Calculated properties

* Ta2FeNiSn2 (space group I-42d): DFT (r2SCAN) B0 174 GPa
* orthorhombic InAlP2 (space group #26): DFT (r2SCAN) B0 79 GPa
* stannite-type Cu2HgGeTe4: SevenNet-0 (machine-learned potential) B0 51 GPa
* triclinic C10H7F2MnO2 (space group #2): r²SCAN+rVV10 B0 13 GPa
* triclinic Ag3Mn(IO3)6 (space group #2): DFT (r2SCAN) B0 45 GPa
* monoclinic CaY2ScBi4 (space group #10): r²SCAN+rVV10 B0 54 GPa
* ScMgCo (space group Cmcm): DFT (r2SCAN) B0 61 GPa
* tetragonal La5Cu2Zn (space group #140): DFT (r2SCAN) B0 39 GPa
* rhombohedral CaRhCl6 (space group #148): SevenNet-l3i5 (machine-learned potential) B0 17 GPa
* monoclinic Sr3Al2As4 (space group #15): r²SCAN+rVV10 B0 51 GPa
* monoclinic NaLiCa2AsP (space group #6), 2/2 SL: DFT (PBEsol) B0 39 GPa
* ThMn12-type TiBe12: DFT (r2SCAN) B0 129 GPa [expt.: bulk modulus 117 GPa (D2b)]